| Formula | Space group | Functional | Theoretical smallest direct gap [eV] | Theoretical band gap including spin-orbit coupling [eV] |
|---|---|---|---|---|
| NbSeO5 | P1 | HSE06 | 4.32 | 4.18 |